First-principles data

ZnPd₃O₇ [R3̄, No. 148], temperature: 300, mass of: Zn, mass: 24.3 by Boltzmann equation in r²SCAN, with Zn's mass set to 24.3 -> coherence fraction κC/(κP + κC) at 300 K from r2SCAN BTE calculations with one element's mass modified 1.00 %, r2SCAN BTE 4ph share of heat-carrying phonon scattering at T = 300 K with mass substitution on one element 7.0 %, phonon MFP at 50% κL accumulation at 300 K from the r2SCAN BTE with the atomic mass of one element modified 257.0 nm, BTE-calculated LTC along the a axis at 300 K using r2SCAN with one element assigned a different mass 67.08 W/(m·K), r2SCAN lattice thermal conductivity κ_lat in the b direction at 300 K from the Boltzmann transport equation with one element's mass altered 67.08 W/(m·K), c-axis lattice thermal conductivity at 300 K from the Boltzmann transport equation in r2SCAN with the atomic mass of one element altered 10.11 W/(m·K)